Calculated properties

SrAg2Br4 (space group C2/m)
functional: r2SCAN+rVV10
nearest neighbours (Ag–Br): 2.64 Å
nearest neighbours (Sr–Br): 3.03 Å

Y3Sc3PtSi2 (space group #189)
functional: DFT-r2SCAN
formation energy: -0.82 eV per atom